First-principles data

Ce3PaS8Tl3 (space group #166) by r2SCAN+rVV10 => cell volume (hexagonal axes) 1338 Å³, number of atoms in the cell 45
CTi (space group #194) by PET-OMAD-S (machine-learned potential) => unit-cell volume (4 atoms) 47.84 Å³
Cs2FI3V (space group #71) by HSEsol => unit cell volume 497.0 Å³, number of formula units Z 2, volume per atom 35.50 Å³
PtPb2 (space group I4/mcm) by r2SCAN => cell volume V (12 atoms) 285.8 Å³, volume per atom 23.82 Å³
CsGe9Ni27Te18 (space group #187) by r2SCAN+rVV10 => conventional cell volume 1256 Å³, number of atoms in the cell 55
AgTeTl (space group #62) by HSE06 => unit cell volume (Z = 4) 345.0 Å³
STi3 (space group #182) by mBEEF => volume of the conventional unit cell 134.1 Å³, number of atoms in the cell 8
As2BaO8Zr (space group #12) by r2SCAN => unit-cell volume (24 atoms) 385.3 Å³
Cd2HgS3 (space group #156) by PET-OMAD-S (machine-learned potential) => conventional cell volume 149.5 Å³, number of formula units Z 1, volume per atom 24.92 Å³
Cu4Ge4Sc3 (space group #71) by r2SCAN => unit-cell volume 346.3 Å³, number of formula units Z 2
AuCu3-type In3Sc by r2SCAN+rVV10 => conventional cell volume 89.08 Å³, number of formula units Z 1
HfZrO4 (space group I-4m2) by PBEsol => unit cell volume 167.9 Å³, number of atoms in the cell 12
NaTl-type InNa by AM05+SOC => unit cell volume 396.0 Å³, number of formula units Z 8
Y6Ni2Ga (space group Immm) by r2SCAN => cell volume 893.5 Å³, number of formula units Z 4, volume per atom 24.82 Å³
Nb5Zr (space group #12) by PET-MAD-S 1.6 (machine-learned potential) => unit cell volume 226.7 Å³, number of formula units Z 2, volume per atom 18.90 Å³
alpha-C2La by WC => volume of the unit cell (6 atoms) 99.85 Å³
NbV2Pt (space group P42/mmc) by r2SCAN => unit cell volume (8 atoms) 121.8 Å³
Cd18ClRbSe35Zn17 (space group #6) by HSEsol => conventional cell volume (72 atoms) 1826 Å³
IrO2 (space group #205) by SevenNet-l3i5 (machine-learned potential) => conventional cell volume (12 atoms) 120.2 Å³, volume per atom 10.02 Å³
GeSe3Sn2 (space group #156) by LDA => volume of the conventional unit cell (6 atoms) 145.5 Å³
GeO6Ti2 (space group #72) by r2SCAN => unit cell volume (Z = 4) 620.3 Å³, volume per atom 17.23 Å³
Ba2HSb (space group #129) by HSE06 => unit cell volume 256.1 Å³, number of atoms in the cell 8
Sn2Ge5Si (space group R3m) by PBEsol => unit-cell volume (hexagonal axes) 607.3 Å³, number of formula units Z 3, volume per atom 25.30 Å³
C2MnY (space group #38) by r2SCAN => unit cell volume 102.2 Å³, number of atoms in the cell 8, volume per atom 12.78 Å³
ordered PbSe0.5Te0.5 (space group #122) by PET-OMat-S (machine-learned potential) => unit cell volume 718.0 Å³, number of atoms in the cell 16
Pb2SnTe4Zn (space group #6) by MACE-MPA-0 (machine-learned potential) => volume of the conventional unit cell 316.2 Å³, number of formula units Z 1, volume per atom 39.52 Å³
CoLaY (space group #71) by r2SCAN+rVV10 => cell volume (12 atoms) 305.9 Å³
O2Zr (space group #62) by SevenNet-0 (machine-learned potential) => volume of the conventional unit cell (12 atoms) 149.5 Å³
Br2Cl4Rb2Ti (space group #139) by PET-OMAD-S (machine-learned potential) => cell volume V 513.8 Å³, number of atoms in the cell 18
BiP3 (space group #146) by PBEsol => conventional cell volume (hexagonal axes) 277.0 Å³, number of atoms in the cell 12
Ag2ClH2P (space group #38) by PBE+D3(BJ) => conventional cell volume 181.5 Å³, number of formula units Z 2
AgIn3Ni (space group #156) by LDA => volume of the unit cell (5 atoms) 93.31 Å³